DFT results

| Crystal | Space group | Method | Result |
|---|---|---|---|
| Zn2V | Cmcm | r²SCAN | average QTAIM atomic volume of V 12.4 Å3; average QTAIM atomic volume of Zn 14.7 Å3 |
| La2Pd6As | C2/m | r²SCAN | average QTAIM atomic volume of La 20.5 Å3; average QTAIM atomic volume of Pd 18.8 Å3; average QTAIM atomic volume of As 17.8 Å3 |
| C7H8N2O2 | P-1 | r2SCAN+rVV10 | average QTAIM atomic volume of C 9.7 Å3; average QTAIM atomic volume of H 6.0 Å3; average QTAIM atomic volume of O 15.8 Å3; average QTAIM atomic volume of N 12.4 Å3 |
| LuRbP2O7 | P21/c | r²SCAN | average QTAIM atomic volume of Rb 27.4 Å3; average QTAIM atomic volume of Lu 11.9 Å3; average QTAIM atomic volume of P 2.8 Å3; average QTAIM atomic volume of O 17.3 Å3 |
| C17H10F5FeNO | P21 | r2SCAN+rVV10 | average QTAIM atomic volume of N 14.5 Å3; average QTAIM atomic volume of H 5.9 Å3; average QTAIM atomic volume of Fe 10.3 Å3; average QTAIM atomic volume of C 9.4 Å3; average QTAIM atomic volume of O 17.1 Å3; average QTAIM atomic volume of F 15.0 Å3 |
| Rb2NaTlF6 | Fm-3m | r²SCAN | average QTAIM atomic volume of Rb 25.6 Å3; average QTAIM atomic volume of Na 7.6 Å3; average QTAIM atomic volume of Tl 14.4 Å3; average QTAIM atomic volume of F 16.1 Å3 |
| Al4Ni2ScCa | Amm2 | r²SCAN | average QTAIM atomic volume of Ca 12.9 Å3; average QTAIM atomic volume of Sc 12.4 Å3; average QTAIM atomic volume of Ni 27.3 Å3; average QTAIM atomic volume of Al 13.9 Å3 |
| In5MgLa6 | Cmmm | r²SCAN | average QTAIM atomic volume of La 27.1 Å3; average QTAIM atomic volume of Mg 24.0 Å3; average QTAIM atomic volume of In 37.3 Å3 |
| HfIr6Al5 | Immm | r²SCAN | average QTAIM atomic volume of Hf 10.9 Å3; average QTAIM atomic volume of Ir 22.8 Å3; average QTAIM atomic volume of Al 4.5 Å3 |
| MgZrBi | P4/nmm | r²SCAN | average QTAIM atomic volume of Mg 8.4 Å3; average QTAIM atomic volume of Zr 21.2 Å3; average QTAIM atomic volume of Bi 43.8 Å3 |
| Sc3Co2 | P-3m1 | r²SCAN | average QTAIM atomic volume of Sc 12.8 Å3; average QTAIM atomic volume of Co 25.5 Å3 |
| K2GeTe4 | P21/c | r2SCAN+rVV10 | average QTAIM atomic volume of K 23.0 Å3; average QTAIM atomic volume of Ge 20.2 Å3; average QTAIM atomic volume of Te 47.7 Å3 |